With r2SCANh, we obtain for CaMo₂O₄ (I4̄m2, No. 119) a magnetic moment per atom of 0.00 Bohr magnetons per atom.

With r2SCAN+rVV10+SOC, we obtain for a neutral missing zinc atom (site 1 of 2) in ZrPt₅Zn₄ (P4/mmm, No. 123) (pure-element reservoirs, 40-atom supercell) (remark: doubtful: it includes the strain energy of another functional's geometry) an energy of formation of 1.81 eV.

Calculations on CsPbVBr₆ (C2, No. 5) with r2SCAN+U+rVV10 yield a magnetic moment per atom of 0.22 Bohr magnetons per atom.

With BEEF-vdW, we obtain for YScAl (I4/mmm, No. 139) (compare: mixture) an E_f (BEEF-vdW) of -0.288 eV per atom, a BEEF-vdW ensemble standard deviation of the formation energy of 0.074 eV per atom, a spread in the energy relative to the mixture of competing phases of 38 meV per atom and an ensemble fraction with E < E(competing-phase mixture) of 10 %.

Calculations on Y₈Pd₂₄Al (Pm3̄m, No. 221) with r²SCAN (remark: metallic, and in good metals electrons carry most of the heat) yield a Pugh's ratio B/G of 2.74, a speed of longitudinal sound waves of 4.62 km/s, a S-wave velocity VS of 2.29 km/s, an average sound speed v_avg of 2.57 km/s, a Debye temperature (ΘD) of 296 K and a minimum lattice thermal conductivity of 0.77 W/m·K.

Calculations on Sc₂Ni₉Sn (P4/mmm, No. 123) with r²SCAN yield a N(EF) including spin-orbit coupling of 0.71 per eV per atom.

Calculations on Ag₂CdSiS₄ (I4̄2m, No. 121) with r²SCAN yield a volume per atom of 22.3 Å³ per atom.

With HSE06, we obtain for Li5TaO5 (C2/m) (temperature: 300, grain: 20) a lattice contribution to the thermal conductivity at 300 K, maximum over all directions (Boltzmann transport, HSE06) of 6.33 W/m·K, an isotopically pure mean κL at 300 K (HSE06, BTE) of 4.35 W/m·K, a four-phonon scattering fraction for heat-carrying phonons at 300 K (BTE, HSE06) of 16.1 %, a mean free path above which phonons carry half of the heat at 300 K (Boltzmann transport, HSE06) of 15.5 nm, a κ_lat (a axis, 300 K, HSE06 BTE) of 3.32 W/m·K and a b-axis lattice thermal conductivity at 300 K (HSE06, phonon BTE) of 6.33 W/m·K.

Calculations on GdRhSi₃ (I4mm, No. 107) with r²SCAN yield a compression modulus of 129 GPa.

Calculations on NpH₃ (P6₃/mmc, No. 194) with r²SCAN yield a density ρ of 9.66 g cm⁻³. In the lab, NpH3 (trigonal, P-3c1) shows a density of 9.64 g/cm³.

Calculations on MgZr₂Ga₉ (P4/mmm, No. 123) with r²SCAN yield a volume per atom of 17.2 Å³ per atom.

Calculations on Cr₂Te₂BrCl (Pmm2, No. 25) (for T = 600 K) with r2SCAN+rVV10 (remark: metallic, and in good metals electrons carry most of the heat; the lattice part leaves out scattering by electrons, so may be too high) yield a κL,a of 6.1 W/m·K, a κL,b of 3.0 W/m·K and a phonon thermal conductivity parallel to c of 0.56 W/m·K.

With r²SCAN, we obtain for Bi₂Ru₂O₇ (Fd3̄m, No. 227) a dNN(Ru–O) of 2.00 Å and a dNN(Bi–O) of 2.24 Å.

With PBEsol+U, we obtain for Eu₃AuO₆ (P1̄, No. 2) a high-frequency dielectric constant ε∞ of 5.28, an ionic dielectric constant of 11.5, a RI of 2.30, a birefringence of 0.328, a normal-incidence reflectance below the band gap of 0.155 and a clamped-ion polarisability of 19.7 Å³ per formula unit.

Calculations on a (100)-oriented In₃AsSSe₂ surface (Pmn2₁, No. 31) (6.2 Å thick film) with HISS yield a surface EA of 4.27 eV.

Calculations on In3GaP2As2 (Cmm2) with HSE06 yield a volume per atom of 25.6 Å³ per atom.

Calculations on hexagonal CrSb(101̄0) with a hexagonal PtSn(101̄0) overlayer with r2SCAN+rVV10 yield a work of separation per unit area of 2.34 J/m^2, a shortest interfacial contact distance of 2.75 Å and a contact potential across the interface of -0.49 eV.

With MACE-MPA-0 (machine-learned potential), we obtain for V2Cr3 (I4/mmm) (-0.5% biaxial strain in the (110) plane) (remark: without LO-TO splitting) a maximum zone-center phonon frequency (no LO-TO splitting) of 314 cm^-1.

Calculations on aluminum replacing carbon in Si₂(CN₂)N₂ (Aea2, No. 41) with r2SCAN with HSE06 band edges yield a (1+/0) defect level above the top of the valence band of 1.36 eV, a (1+/0) defect level below the bottom of the conduction band of 4.41 eV, a (0/1-) defect level above the top of the valence band of 2.35 eV and a (0/1-) defect level below the bottom of the conduction band of 3.42 eV.

Calculations on Zn₂VO₄(OH) (Pnma, No. 62) with r²SCAN yield a Zn 3d PDOS per atom integrated over occupied states of 9.9, a normalized first moment of the occupied Zn 3d projected density of states about the VBM of -4.37 eV, a V 3d PDOS per atom integrated over occupied states of 2.9, a normalized first moment of the occupied V 3d projected density of states about the VBM of -3.44 eV, an O 2p PDOS per atom integrated over occupied states of 5.0 and a normalized first moment of the occupied O 2p projected density of states about the VBM of -2.87 eV.

With r2SCAN+rVV10, we obtain for VO2Br (P21/m) a magnetic moment per atom of 0.00 Bohr magnetons per atom.

With r²SCAN, we obtain for La2Ni3Zn2 (C2/m) a ⟨q_Bader⟩(La) of 1.28 e, a ⟨q_Bader⟩(Ni) of -0.72 e and a ⟨q_Bader⟩(Zn) of -0.20 e.

With r2SCAN+rVV10, we obtain for C₁₅H₁₂CoN₆O₃ (P1̄, No. 2) an area-normalized exfoliation energy of 17.4 meV/Å², an exfoliation energy per atom of 34 meV per atom, a monolayer IP of 5.01 eV, a monolayer electron affinity χ of 3.85 eV and a monolayer total magnetic moment of 3 μB per formula unit.

With r²SCAN, we obtain for Cr₃Si on an InGaP₂(001) substrate an energy per unit interface area of 1.63 J/m^2.